{"formula": "SrPdGa", "sg": "P21/c, monoclinic", "xc": "r²SCAN", "unscreened plasma energy of free electrons [eV]": 2.29, "least unscreened plasma energy over polarisations [eV]": 2.10, "lowest plasmon [eV]": 11.53, "plasmonic quality −ε1/ε2 at 633 nm": 0.55, "sunlight absorbed by an opaque piece [%]": 40, "daylight through a 10 nm film [%]": 36}
{"formula": "Ba3Sr3Au4", "sg": "Amm2, orthorhombic", "xc": "r²SCAN", "states at the Fermi level [per eV per atom]": 0.70}
{"formula": "Zr6CuSn", "sg": "Pm-3, cubic", "xc": "GGA-PBEsol", "lowest optical phonon at the zone centre (negative if imaginary) [cm⁻¹]": 106.1, "electron-phonon coupling constant λ": 0.254, "electrons' mean free path at 300 K [nm]": 6.675}
{"formula": "double perovskite Ba2MnMoO6", "sg": "Fm-3m, cubic", "xc": "r2SCAN+U", "rms displacement along one axis at 0 K (Ba) [Å]": 0.037, "rms displacement along one axis at 0 K (Mn) [Å]": 0.042, "rms displacement along one axis at 0 K (Mo) [Å]": 0.031, "rms displacement along one axis at 0 K (O) [Å]": 0.062}